| compound | space group | system | theory | remark | result |
|---|---|---|---|---|---|
| ZrMo2O8 | C2/c | - | G0W0@r2SCAN (with r2SCAN's spin-orbit coupling added) | - | calculated min. direct gap (G0W0, incl. SOC) 4.89 eV; calculated difference between the direct and fundamental band gaps (G0W0+SOC) 0.10 eV |
| MgCd7Te8 | F-43m, No. 216 | - | DFT-r2SCAN | - | dE_g/dT at 300 K -0.37 meV/K; zero-point renormalisation (ZPR) of Eg -54 meV; band-gap renormalisation ΔEg at T = 300 K -141 meV; Eg(300 K) − Eg(0 K) -87 meV; average high-frequency dielectric constant ε∞ 7.10 |
| Ca2CuIn3 | Pmm2, No. 25 | - | DFT-r2SCAN | - | Ca 3d projected DOS at the Fermi level (states/eV per Ca atom) 0.30; Cu 3d projected DOS at the Fermi level (states/eV per Cu atom) 0.069; In 5s projected DOS at the Fermi level (states/eV per In atom) 0.020; In 5p projected DOS at the Fermi level (states/eV per In atom) 0.38 |
| Rb2Ti2O5 | C2/m, No. 12 | - | r2SCAN shifted to the HSE06 gap | - | refractive index along the b axis at 589 nm 1.81; refractive index (589 nm, nearly ⊥ bc plane) 1.86; refractive index at 7° from [001] at a wavelength of 589 nm 1.94 |
| Pt2CoNiCu2Al4 | Cm, No. 8 | - | OFR2 | doubtful: it includes the strain energy of another functional's geometry | E_f -0.47 eV atom⁻¹ |
| RhAgCu4 | F-43m, No. 216 | - | DFT-PBEsol | - | E_f 0.11 eV atom⁻¹ |
| MgPd4Ag4 | I4/mmm, No. 139 | - | DFT-r2SCAN | - | G 44.4 GPa; E 120 GPa; Poisson's ratio 0.35; density 10.1 g cm⁻³; modulus of hydrostatic compression 129 GPa; elastic anisotropy (universal index) 1.0 |
| Mg2Pd3O8 | C2/m, No. 12 | T = 600 K | DFT-r2SCAN | - | median group velocity of heat-carrying phonons along the direction of lowest thermal conductivity 2.4 km/s; τ_median of heat carriers along the axis of smallest κ 18 ps |
| cinnabar-type HgSe(10-10) surface | - | terminated by Se over Hg | r2SCAN+rVV10 | - | surface energy σ 0.32 J/m² |
| La8Ga2Ti2O19 | Pm, No. 6 | - | DFT-r2SCAN | - | hull distance 52 meV/atom; atomization energy per atom 6.65 eV atom⁻¹; density 5.54 g cm⁻³ |
| RbLiThCl6 | P-31c | - | r2SCAN+rVV10 | - | hull distance 57 meV/atom; atomization energy per atom 4.26 eV atom⁻¹; density 3.13 g cm⁻³; formation enthalpy with spin-orbit coupling -2.402 eV atom⁻¹ |
| TiTa5Nb2 | I4/mmm, No. 139 | neutral niobium on the tantalum site (next to 8 Ta), 32-atom supercell | DFT-r2SCAN | - | mean outward NN displacement Δr around the defect -0.011 Å; maximum displacement of a host atom from its unrelaxed position 0.035 Å |
| NdPdBi | F-43m, No. 216 | - | DFT-r2SCAN | - | density 9.63 g cm⁻³; E_compound − E_competing phases -125 meV/atom |
| K2SrCd2S4 | C2/m | - | r2SCAN+rVV10 | - | average K Bader charge 0.83 e; average Sr Bader charge 1.50 e; average Cd Bader charge 0.80 e; average S Bader charge -1.19 e |
| YTiSb | P4/nmm | - | DFT-r2SCAN | - | DOS at EF with SOC 0.62 per eV per atom |
| CeAl2PuO6 | C2, No. 5 | - | r2SCAN+U | - | E_f -3.60 eV atom⁻¹ |